Within r2SCAN+rVV10, Ca3Ga2Bi4 [C2/c] is found to have a Fermi-level DOS projected onto Ca 3d orbitals (per eV per Ca atom) of 0.016, a Fermi-level DOS projected onto Ga 4s orbitals (per eV per Ga atom) of 0.028, a Fermi-level DOS projected onto Ga 4p orbitals (per eV per Ga atom) of 0.008, a Fermi-level DOS projected onto Bi 6s orbitals (per eV per Bi atom) of 0.002 and a Fermi-level DOS projected onto Bi 6p orbitals (per eV per Bi atom) of 0.028.
Within r²SCAN, orthorhombic Mo$_{3}$Cr$_{3}$B$_{4}$ [Amm2] is found to have a Fermi-level DOS projected onto Mo 4d orbitals (per eV per Mo atom) of 0.52, a Fermi-level DOS projected onto Cr 3d orbitals (per eV per Cr atom) of 0.98 and a Fermi-level DOS projected onto B 2p orbitals (per eV per B atom) of 0.083.
Within r²SCAN, hexagonal BaRh$_{6}$B$_{4}$ [P6/mmm] is found to have a Fermi-level DOS projected onto Ba 5d orbitals (per eV per Ba atom) of 0.063, a Fermi-level DOS projected onto Rh 4d orbitals (per eV per Rh atom) of 0.32 and a Fermi-level DOS projected onto B 2p orbitals (per eV per B atom) of 0.16.
Sc6SnSe5 [C2/m] was studied in r²SCAN, where its Fermi-level DOS projected onto Sc 3d orbitals (per eV per Sc atom) equals 0.89, its Fermi-level DOS projected onto Sn 5s orbitals (per eV per Sn atom) equals 0.004, its Fermi-level DOS projected onto Sn 5p orbitals (per eV per Sn atom) equals 0.16 and its Fermi-level DOS projected onto Se 4p orbitals (per eV per Se atom) equals 0.060.
Hf3RhSi3 [Cmcm] was studied in r²SCAN, where its Fermi-level DOS projected onto Hf 5d orbitals (per eV per Hf atom) equals 0.38, its Fermi-level DOS projected onto Rh 4d orbitals (per eV per Rh atom) equals 0.32 and its Fermi-level DOS projected onto Si 3p orbitals (per eV per Si atom) equals 0.063.
MgAl [Cmcm] was studied in r²SCAN, where its Fermi-level DOS projected onto Al 3p orbitals (per eV per Al atom) equals 0.43.
hexagonal Ca$_{2}$Mg$_{3}$Zn$_{3}$Ge$_{3}$ [P$\bar{6}$2m] was studied in r²SCAN, where its Fermi-level DOS projected onto Ca 3d orbitals (per eV per Ca atom) equals 0.33, its Fermi-level DOS projected onto Zn 3d orbitals (per eV per Zn atom) equals 0.005, its Fermi-level DOS projected onto Ge 4s orbitals (per eV per Ge atom) equals 0.007 and its Fermi-level DOS projected onto Ge 4p orbitals (per eV per Ge atom) equals 0.25.
Within r2SCAN+U, YbMnO4 [I41/amd] is found to have a Fermi-level DOS projected onto Yb 5d orbitals (per eV per Yb atom) of 0.009, a Fermi-level DOS projected onto Yb 4f orbitals (per eV per Yb atom) of 1.01, a Fermi-level DOS projected onto Mn 3d orbitals (per eV per Mn atom) of 0.15 and a Fermi-level DOS projected onto O 2p orbitals (per eV per O atom) of 0.097.
tetragonal V$_{2}$MoZn [P4/mmm] was studied in r²SCAN, where its Fermi-level DOS projected onto V 3d orbitals (per eV per V atom) equals 0.42, its Fermi-level DOS projected onto Mo 4d orbitals (per eV per Mo atom) equals 0.16 and its Fermi-level DOS projected onto Zn 3d orbitals (per eV per Zn atom) equals 0.009.
Within r2SCAN+rVV10, monoclinic LaPu$_{2}$I$_{6}$ [C2/m] is found to have a Fermi-level DOS projected onto La 5d orbitals (per eV per La atom) of 0.89, a Fermi-level DOS projected onto La 4f orbitals (per eV per La atom) of 0.16, a Fermi-level DOS projected onto Pu 6d orbitals (per eV per Pu atom) of 0.27, a Fermi-level DOS projected onto Pu 5f orbitals (per eV per Pu atom) of 1.93 and a Fermi-level DOS projected onto I 5p orbitals (per eV per I atom) of 0.036.
Within r²SCAN, orthorhombic Mn$_{5}$Ga$_{3}$ [Cmmm] is found to have a Fermi-level DOS projected onto Mn 3d orbitals (per eV per Mn atom) of 0.65, a Fermi-level DOS projected onto Ga 4s orbitals (per eV per Ga atom) of 0.030 and a Fermi-level DOS projected onto Ga 4p orbitals (per eV per Ga atom) of 0.27.
rhombohedral Cs$_{4}$La$_{3}$PaS$_{8}$ [R$\bar{3}$m] was studied in r2SCAN+rVV10, where its Fermi-level DOS projected onto La 5d orbitals (per eV per La atom) equals 0.87, its Fermi-level DOS projected onto La 4f orbitals (per eV per La atom) equals 0.065, its Fermi-level DOS projected onto Pa 6d orbitals (per eV per Pa atom) equals 0.65, its Fermi-level DOS projected onto Pa 5f orbitals (per eV per Pa atom) equals 2.67 and its Fermi-level DOS projected onto S 3p orbitals (per eV per S atom) equals 0.047.
tetragonal Y$_{2}$Au$_{4}$CdIn [P4/mmm] was studied in r²SCAN, where its Fermi-level DOS projected onto Y 4d orbitals (per eV per Y atom) equals 0.90, its Fermi-level DOS projected onto Au 5d orbitals (per eV per Au atom) equals 0.083, its Fermi-level DOS projected onto Cd 4d orbitals (per eV per Cd atom) equals 0.008, its Fermi-level DOS projected onto In 5s orbitals (per eV per In atom) equals 0.036 and its Fermi-level DOS projected onto In 5p orbitals (per eV per In atom) equals 0.55.
orthorhombic SrMnNb$_{2}$N$_{4}$ [Cmcm] was studied in r²SCAN, where its Fermi-level DOS projected onto Sr 4d orbitals (per eV per Sr atom) equals 0.013, its Fermi-level DOS projected onto Mn 3d orbitals (per eV per Mn atom) equals 0.12, its Fermi-level DOS projected onto Nb 4d orbitals (per eV per Nb atom) equals 0.22 and its Fermi-level DOS projected onto N 2p orbitals (per eV per N atom) equals 0.037.
Within r²SCAN, CeAm2O6 [P-3m1] is found to have a Fermi-level DOS projected onto Ce 5d orbitals (per eV per Ce atom) of 0.024, a Fermi-level DOS projected onto Ce 4f orbitals (per eV per Ce atom) of 0.15, a Fermi-level DOS projected onto Am 6d orbitals (per eV per Am atom) of 0.039, a Fermi-level DOS projected onto Am 5f orbitals (per eV per Am atom) of 1.73 and a Fermi-level DOS projected onto O 2p orbitals (per eV per O atom) of 0.23.
rhombohedral La$_{8}$P$_{3}$NTe$_{4}$ [R$\bar{3}$m] was studied in r2SCAN+rVV10, where its Fermi-level DOS projected onto La 5d orbitals (per eV per La atom) equals 0.62, its Fermi-level DOS projected onto La 4f orbitals (per eV per La atom) equals 0.077, its Fermi-level DOS projected onto P 3p orbitals (per eV per P atom) equals 0.054, its Fermi-level DOS projected onto N 2p orbitals (per eV per N atom) equals 0.037, its Fermi-level DOS projected onto Te 5s orbitals (per eV per Te atom) equals 0.002 and its Fermi-level DOS projected onto Te 5p orbitals (per eV per Te atom) equals 0.069.
V3W3Al [P-1] was studied in r²SCAN, where its Fermi-level DOS projected onto V 3d orbitals (per eV per V atom) equals 1.05, its Fermi-level DOS projected onto W 5d orbitals (per eV per W atom) equals 0.56 and its Fermi-level DOS projected onto Al 3p orbitals (per eV per Al atom) equals 0.35.
tetragonal ScMg$_{2}$ZrCu$_{2}$Au$_{2}$ [P$\bar{4}$m2] was studied in r²SCAN, where its Fermi-level DOS projected onto Sc 3d orbitals (per eV per Sc atom) equals 1.13, its Fermi-level DOS projected onto Zr 4d orbitals (per eV per Zr atom) equals 1.65, its Fermi-level DOS projected onto Cu 3d orbitals (per eV per Cu atom) equals 0.16 and its Fermi-level DOS projected onto Au 5d orbitals (per eV per Au atom) equals 0.10.
Within r²SCAN, Fe6RhPt [P4/mmm] is found to have a Fermi-level DOS projected onto Fe 3d orbitals (per eV per Fe atom) of 0.44, a Fermi-level DOS projected onto Rh 4d orbitals (per eV per Rh atom) of 0.22 and a Fermi-level DOS projected onto Pt 5d orbitals (per eV per Pt atom) of 0.39.
Within r²SCAN, type-I clathrate Ba$_{4}$Au$_{3}$Ge$_{20}$ is found to have a Fermi-level DOS projected onto Ba 5d orbitals (per eV per Ba atom) of 0.19, a Fermi-level DOS projected onto Au 5d orbitals (per eV per Au atom) of 0.17, a Fermi-level DOS projected onto Ge 4s orbitals (per eV per Ge atom) of 0.042 and a Fermi-level DOS projected onto Ge 4p orbitals (per eV per Ge atom) of 0.26.
Sc2Co2Ga [Immm] was studied in r²SCAN, where its Fermi-level DOS projected onto Sc 3d orbitals (per eV per Sc atom) equals 0.51, its Fermi-level DOS projected onto Co 3d orbitals (per eV per Co atom) equals 0.48, its Fermi-level DOS projected onto Ga 4s orbitals (per eV per Ga atom) equals 0.023 and its Fermi-level DOS projected onto Ga 4p orbitals (per eV per Ga atom) equals 0.49.
Within r²SCAN, orthorhombic MnIr$_{5}$Al$_{6}$ [Cmmm] is found to have a Fermi-level DOS projected onto Mn 3d orbitals (per eV per Mn atom) of 0.77, a Fermi-level DOS projected onto Ir 5d orbitals (per eV per Ir atom) of 0.16 and a Fermi-level DOS projected onto Al 3p orbitals (per eV per Al atom) of 0.064.
SrZn2Al5 [Immm] was studied in r²SCAN, where its Fermi-level DOS projected onto Sr 4d orbitals (per eV per Sr atom) equals 0.18, its Fermi-level DOS projected onto Zn 3d orbitals (per eV per Zn atom) equals 0.009 and its Fermi-level DOS projected onto Al 3p orbitals (per eV per Al atom) equals 0.16.
Within r²SCAN, monoclinic Au$_{2}$ZnSn [P2$_{1}$/m] is found to have a Fermi-level DOS projected onto Au 5d orbitals (per eV per Au atom) of 0.081, a Fermi-level DOS projected onto Zn 3d orbitals (per eV per Zn atom) of 0.006, a Fermi-level DOS projected onto Sn 5s orbitals (per eV per Sn atom) of 0.080 and a Fermi-level DOS projected onto Sn 5p orbitals (per eV per Sn atom) of 0.48.
Within r²SCAN, tetragonal Ca$_{2}$MgIr$_{4}$Ga$_{3}$ [P$\bar{4}$m2] is found to have a Fermi-level DOS projected onto Ca 3d orbitals (per eV per Ca atom) of 0.12, a Fermi-level DOS projected onto Ir 5d orbitals (per eV per Ir atom) of 0.40, a Fermi-level DOS projected onto Ga 4s orbitals (per eV per Ga atom) of 0.045 and a Fermi-level DOS projected onto Ga 4p orbitals (per eV per Ga atom) of 0.25.
Within r²SCAN, tetragonal LaYRh$_{4}$Si$_{4}$ [P4/mmm] is found to have a Fermi-level DOS projected onto La 5d orbitals (per eV per La atom) of 0.66, a Fermi-level DOS projected onto La 4f orbitals (per eV per La atom) of 0.066, a Fermi-level DOS projected onto Y 4d orbitals (per eV per Y atom) of 0.65, a Fermi-level DOS projected onto Rh 4d orbitals (per eV per Rh atom) of 0.43 and a Fermi-level DOS projected onto Si 3p orbitals (per eV per Si atom) of 0.26.
trigonal CaMgGa$_{2}$Al$_{2}$ [P$\bar{3}$m1] was studied in r²SCAN, where its Fermi-level DOS projected onto Ca 3d orbitals (per eV per Ca atom) equals 0.43, its Fermi-level DOS projected onto Ga 4s orbitals (per eV per Ga atom) equals 0.063, its Fermi-level DOS projected onto Ga 4p orbitals (per eV per Ga atom) equals 0.41 and its Fermi-level DOS projected onto Al 3p orbitals (per eV per Al atom) equals 0.26.
orthorhombic Y$_{3}$Sn$_{5}$Bi$_{2}$ [Cmmm] was studied in r2SCAN+rVV10, where its Fermi-level DOS projected onto Y 4d orbitals (per eV per Y atom) equals 0.49, its Fermi-level DOS projected onto Sn 5s orbitals (per eV per Sn atom) equals 0.044, its Fermi-level DOS projected onto Sn 5p orbitals (per eV per Sn atom) equals 0.31, its Fermi-level DOS projected onto Bi 6s orbitals (per eV per Bi atom) equals 0.066 and its Fermi-level DOS projected onto Bi 6p orbitals (per eV per Bi atom) equals 0.31.
monoclinic La$_{4}$AgC [C2/c] was studied in r²SCAN, where its Fermi-level DOS projected onto La 5d orbitals (per eV per La atom) equals 0.86, its Fermi-level DOS projected onto La 4f orbitals (per eV per La atom) equals 0.092, its Fermi-level DOS projected onto Ag 4d orbitals (per eV per Ag atom) equals 0.045 and its Fermi-level DOS projected onto C 2p orbitals (per eV per C atom) equals 0.16.
tetragonal Pd$_{5}$ZnAl$_{4}$ [P4/mmm] was studied in r²SCAN, where its Fermi-level DOS projected onto Pd 4d orbitals (per eV per Pd atom) equals 0.20, its Fermi-level DOS projected onto Zn 3d orbitals (per eV per Zn atom) equals 0.007 and its Fermi-level DOS projected onto Al 3p orbitals (per eV per Al atom) equals 0.30.
Sc2CoNi [Amm2] was studied in r²SCAN, where its Fermi-level DOS projected onto Sc 3d orbitals (per eV per Sc atom) equals 0.62, its Fermi-level DOS projected onto Co 3d orbitals (per eV per Co atom) equals 0.79 and its Fermi-level DOS projected onto Ni 3d orbitals (per eV per Ni atom) equals 0.34.
Within r²SCAN, TaCoGe [Pnma] is found to have a Fermi-level DOS projected onto Ta 5d orbitals (per eV per Ta atom) of 0.22, a Fermi-level DOS projected onto Co 3d orbitals (per eV per Co atom) of 0.40, a Fermi-level DOS projected onto Ge 4s orbitals (per eV per Ge atom) of 0.001 and a Fermi-level DOS projected onto Ge 4p orbitals (per eV per Ge atom) of 0.030.